{"formula": "zinc tantalum oxide (Zn2Ta2O7)", "sg": "C2/m", "xc": "r2SCAN shifted to the HSE06 gap", "static index of refraction (electronic only)": 1.93, "ion-clamped dielectric constant": 3.72, "index of refraction at 589 nm": 1.96, "birefringence in the long-wavelength limit": 0.084, "refractive-index anisotropy at 589 nm": 0.089, "Abbe no.": 38}